DFT results

n-butane (C4H10); SCC-DFTB+LJ (tight binding) (remark: doubtful); electron effective mass: 1.21 mₑ
tetragonal AgCuHgGeS4 (I-4), Sr replacing Ag (Sr_Ag), under the most favorable growth conditions for the defect; r2SCAN with HSE06 band edges; defect formation energy E^f for a mid-gap Fermi level: 1.33 eV
Ir2Al5 (P63/mmc), (10-10) surface, ending in half a plane of Al over Al; DFT-r2SCAN; vacuum work function: 4.4 eV
tetragonal AlBAs2 (P-4m2); DFT-HSE06; cell volume per atom: 18 Å3/atom